* antifluorite sodium selenide, interstitial Li atom, in the growth that favours it most: r2SCAN+rVV10 with HSE06 band edges defect formation energy at the valence band maximum (q = +1) -1.73 eV, defect formation energy at the valence band maximum (q = 0) 1.23 eV
* AuLa$_5$Se$_8$ (space group I$\bar{4}$, tetragonal): r2SCAN+rVV10 shifted to the HSE06 gap calculated absorption onset energy minus bandgap 0.59 eV, direct absorption onset at α = 10 μm⁻¹ 2.30 eV, optical absorption coefficient for vertical transitions at a wavelength of 589 nm 0.00 per μm, limiting efficiency of a 0.5-micrometre-thick solar cell based on the direct absorption spectrum 13.7 %
* PuAg$_3$F$_8$ (space group C2/m, monoclinic): r2SCAN+U Fermi-level DOS projected onto Ag 4d orbitals (per eV per Ag atom) 1.33, Fermi-level DOS projected onto Pu 6d orbitals (per eV per Pu atom) 0.024, Fermi-level DOS projected onto Pu 5f orbitals (per eV per Pu atom) 0.089, Fermi-level DOS projected onto F 2p orbitals (per eV per F atom) 0.17
* LiCs$_2$AsO$_4$ (space group Cmc2$_1$, orthorhombic): r2SCAN meta-GGA maximum squared thickness-shear coupling factor 0.4 %, maximum e$_{31}$,f 0.07 C/m², highest piezoelectric harvester figure of merit 0.07 GPa
* C$_{26}$H$_{12}$S$_8$ (space group P$\bar{1}$, triclinic): rVV10 (remark: doubtful: the cell may not be fully relaxed) harmonic mean of the directional hole effective masses 1.130 m₀
* Zr2O(PO4)2 (space group Cmce), holes: r2SCAN + spin-orbit coupling thermopower at 900 K for a doping level of 1e+18 cm⁻³ 829 μV/K, thermopower at 900 K for a doping level of 1e+19 cm⁻³ 631 μV/K, thermopower at 900 K for a doping level of 1e+20 cm⁻³ 433 μV/K, thermopower at 900 K for a doping level of 1e+21 cm⁻³ 237 μV/K
* Rh$_4$TbB$_4$ (space group P4$_2$/nmc, tetragonal): r2SCAN meta-GGA Bader volume averaged over Tb sites 14.6 Å3, Bader volume averaged over Rh sites 14.7 Å3, Bader volume averaged over B sites 7.8 Å3
* WV$_2$Nb$_8$ (space group C2/m, monoclinic): r2SCAN meta-GGA Fermi-level DOS projected onto Nb 4d orbitals (per eV per Nb atom) 0.88, Fermi-level DOS projected onto V 3d orbitals (per eV per V atom) 1.20, Fermi-level DOS projected onto W 5d orbitals (per eV per W atom) 0.54
* La2MgCoTe (space group P4/mmm): r2SCAN+rVV10 bulk resistivity times mean free path along the axis where the product is largest 23.7 ×10⁻¹⁶ Ω m²
* MoCu2 (space group I4/mmm): r2SCAN meta-GGA min. optical phonon freq. at Γ (imag. as negative) 153.9 cm⁻¹
* Ga$_2$BiSe$_4$ (space group P4/nnc, tetragonal): r2SCAN+rVV10 (remark: without LO-TO splitting) highest phonon wavenumber at q = 0 (without LO–TO splitting) 296 cm⁻¹
* InTi$_4$AsN$_2$ (space group P$\bar{6}$m2, hexagonal): r2SCAN meta-GGA number of 4s electrons per arsenic atom in filled states 1.6, occupied As 4s band centre relative to E$_F$ -11.83 eV, number of 4p electrons per arsenic atom in filled states 3.7, occupied As 4p band centre relative to E$_F$ -3.84 eV, number of 2p electrons per nitrogen atom in filled states 4.1, occupied N 2p band centre relative to E$_F$ -5.62 eV
* Ca2AlGe2 (space group P4/mbm): r2SCAN meta-GGA ΔE$_f$ -0.57 eV/atom
* Ti$_6$FeSbO$_{16}$ (space group C2/m, monoclinic): r2SCAN+U (remark: without LO-TO splitting) highest phonon wavenumber at q = 0 (without LO–TO splitting) 805 cm⁻¹
* PtPdSr$_6$Ba$_2$ (space group Fm$\bar{3}$m, cubic): r2SCAN meta-GGA modulus of rigidity (G) 11.3 GPa, elastic modulus (E) 28.4 GPa, Poisson ratio (ν) 0.26, mass density 3.97 g cm⁻³, bulk modulus of elasticity 20.1 GPa, elastic anisotropy index Aᵁ 0.06
* Cu$_2$AgI$_4$ (space group P$\bar{4}$2m, tetragonal), +2.4% biaxial strain in the (001) plane: GFN1-xTB (tight binding) strain energy per atom 3.401 meV per atom, avg. in-plane stress (+ = tension) 0.649 GPa